Simulation summary

r2SCAN meta-GGA predicts that ScTiSi in P4/nmm has a conventional cell volume of 108.7 Å³ and a number of formula units Z of 2. r2SCAN meta-GGA predicts that KLiF2 in P41212 has a unit-cell volume of 227.5 Å³ and a number of formula units Z of 4. optPBE-vdW gives ordered Cd₀.₅Zn₀.₅S₀.₅Se₀.₅ in Pmm2 a volume of the unit cell (4 atoms) of 100.1 Å³ and a volume per atom of 25.02 Å³. OFR2 gives ScMg₃ in P6₃/mmc a unit-cell volume of 178.1 Å³, a number of formula units Z of 2 and a volume per atom of 22.26 Å³. MACE-MPA-0+D3(BJ) (machine-learned potential) gives MgZn₅O₆ in P3m1 a cell volume V of 145.3 Å³ and a number of formula units Z of 1. r2SCAN+rVV10 predicts that C₇H₅ClO₂ in P2₁ has a conventional cell volume of 307.4 Å³ and a number of formula units Z of 2. AM05 predicts that AuCu I has a conventional cell volume of 28.33 Å³ and a number of formula units Z of 1. MACE-MPA-0 (machine-learned potential) gives Fe4N in Pm-3m a cell volume (Z = 1) of 53.88 Å³ and a volume per atom of 10.78 Å³. HISS+SOC gives InGa5B2N8 in R3m a cell volume (hexagonal axes) of 492.8 Å³ and a number of atoms in the cell of 48. DFT-LDA predicts that ordered Hf₀.₅Zr₀.₅O₂ in Pc has a unit cell volume of 130.2 Å³, a number of atoms in the cell of 12 and a volume per atom of 10.85 Å³. r2SCAN meta-GGA gives Ba₃CaGeN₄ in Cc a unit cell volume of 749.9 Å³, a number of atoms in the cell of 36 and a volume per atom of 20.83 Å³. DFT (PBE) predicts that Si₃SnGe₂ in Cm has a conventional cell volume (Z = 4) of 582.1 Å³.